Calculated properties

HSE06+D3 run on Ga₃₄Ge₃S₃₅ in Cm, No. 8 finished: volume = 21.1 Å³ per atom
r²SCAN+rVV10 run on zinc-blende CdTe in F-43m, (211) surface finished: surface energy = 0.50 J/m²
PET-OMat-S (machine-learned potential) run on CoAl3 in P4/mmm (remark: without LO-TO splitting) finished: highest zone-center phonon frequency = 296 cm⁻¹
r²SCAN with HSE06 band edges run on ScAl₃N₄ in Cm, No. 8, V(Sc) defect (remark: further charges may be stable) finished: transition level above valence band (-1/-2) = 2.68 eV, transition level below conduction band (-1/-2) = 2.35 eV, transition level above valence band (-2/-3) = 3.18 eV, transition level below conduction band (-2/-3) = 1.85 eV